Calculated properties

Calculations on Ba2PdCuP2 (P-6m2) with r2SCAN yield a plasma frequency ω$_{p}$ of 3.26 eV, a root mean square (RMS) electron velocity on the Fermi surface of 6.53 ×10⁵ m/s, a resistivity–mean free path product (ρλ) of 31.8 ×10⁻¹⁶ Ω m², an ω$_{p}$,min of 0.18 eV, a max. plasma freq. of 3.99 eV and a best-axis ρλ of 21.2 ×10⁻¹⁶ Ω m².